First-principles data

CsCO3 (R-3c, #167) by MS2 → formation enthalpy -1.4 eV per atom
inverse Heusler GaRhMn2 by r2SCAN → nearest-neighbour spacing d(Mn–Mn) 2.62 Å, shortest Mn–Rh distance 2.62 Å, shortest Rh–Ga distance 2.62 Å
InBa3Se4Br (I4/mcm, #140), Ba-site K, site 8h at 0.15 0.65 0 by r²SCAN+rVV10 with HSE06 band edges (remark: further charges may be stable) → no. of unpaired e⁻ (charge +1) 0.00, no. of unpaired e⁻ (charge 0) 1, no. of unpaired e⁻ (charge -1) 0.00
LaScGa2 (P4/mmm), -0.5% uniaxial strain along [001] by PBEsol → atomic volume 22 A^3/atom
Ga2AgPdSr (P4/nmm, #129) by r2SCAN → imaginary part of the interband dielectric function at 3 eV 4.8, imaginary part of the interband dielectric function at 5 eV 6.4
C8H8Cl2CoN2S2 (C2/c, #15) by r²SCAN+rVV10 → pressure derivative of the band gap -73.3 meV/GPa, calculated dE_g/d ln V 0.89 eV, calculated derivative of the smallest direct gap with respect to ln V 1.09 eV, d ln M/d ln V 0.00, bulk modulus (K) 12.2 GPa
PaLa2NaS6 (R3, #146) by r²SCAN+rVV10 → CBM effective mass 26.00 mₑ
HoPtSb (F-43m), 121Sb Mössbauer spectrum by r2SCAN → Sb isomer shift δ (vs. InSb) 1.59 mm/s, quadrupolar coupling constant at the Sb nucleus 0.00 mm/s
Al2AuMg6 (P-62m, #189) by r2SCAN → DOS at the Fermi level (SOC included) 0.39 per eV per atom
Ta2LaO5N (Pc, #7) by r²SCAN shifted to the HSE06 gap → n(589 nm) at 4° from c 2.28, refractive index along the b axis at 589 nm 2.32, refractive index at 589 nm nearly parallel to a* 2.50
Hf30.7La3.8O62.2N3.3 glass by r²SCAN+rVV10 (remark: a learned potential made the glass) → mass density (ρ) 9.170 g cm⁻³, elastic modulus 144.602 GPa, ⟨CN_cation⟩ 6.440, bond length averaged over all bonds 2.160 Å, formation energy E_f -3.631 eV per atom
MnGa4 (Im-3m) by LAK → formation enthalpy -0.1 eV per atom
SnZnF4 (P-1, #2) by HSE06 → electronic dielectric constant 3.02, index of refraction (n) 1.74, n_max − n_min 0.095, reflectivity below the band gap 0.073, clamped-ion polarisability 7.85 Å³ per formula unit
CuBaP (P-6m2, #187) by vdW-DF2 → formation enthalpy -0.8 eV per atom
In3GeO6 (Cmc21) by r2SCAN → In root mean square displacement (1D RMSD) at 298 K 0.077 Å, Ge root mean square displacement (1D RMSD) at 298 K 0.073 Å, O root mean square displacement (1D RMSD) at 298 K 0.096 Å
Nb11.3Ti8.3W5.3Zr4.7O70.3 glass by r²SCAN+rVV10 (remark: a learned potential made the glass) → 300 K min. thermal conductivity (Cahill-Pohl) 0.83 W m-1 K-1, high-T Cahill-Watson-Pohl minimum thermal conductivity 0.90 W m-1 K-1, longitudinal sound velocity 4.49 km/s, shear sound velocity 2.51 km/s
SrKF3 (Pnma, #62) by r2SCAN → shortest Sr–F distance 2.40 Å, shortest K–F distance 2.64 Å
Be3CoS4 (I-42m), temperature: 300 by r2SCAN → 4ph scattering rate Γ_4ph normalised by the total rate for heat-carrying modes at 300 K (BTE with r2SCAN force constants) 4.7 %, Λ at κ_cum/κL = 0.5 (r2SCAN phonon BTE, 300 K) 215.4 nm
SnO2 glass, Sn-site Cu, mean over sites by HSE06 (remark: this method failed its lab check; a learned potential made the glass; only 3 of 6 sites gave a value; often metastable) → (−2/−3) thermodynamic transition level above the valence band edge 3.94 eV, (−2/−3) thermodynamic transition level below the conduction band edge -1.66 eV
MoEuO4F (P2_1/c, #14) by r2SCAN → atomic volume 15 A^3/atom
ZnPbSeTe, two-dimensional crystal, two layers, parallel, Se over Zn by rVV10 (remark: doubtful) → ionization energy 5.4 eV
AcCaPH2 (Cmcm, #63) by r2SCAN → electron DOS mass mde 0.59 mₑ, effective conduction band density of states (300 K) 1.1e+19 cm⁻³, energy difference between the first and second conduction bands 0.48 eV, hole effective mass mp* 0.35 mₑ, valence-band density-of-states effective mass 0.51 mₑ, Nv at 300 K 9.1e+18 cm⁻³
L21 InCu2Nd by r2SCAN (remark: metallic, and in good metals electrons carry most of the heat) → B/G 2.54, longitudinal wave speed cL 3.98 km/s, transverse sound velocity 2.02 km/s, average speed of sound 2.27 km/s, θD 252 K, minimum lattice thermal conductivity κ_min 0.62 W m-1 K-1
CeTl3Br6 (P2_1/c, #14) by r²SCAN+U → saturation magnetic polarisation Js 0.031 T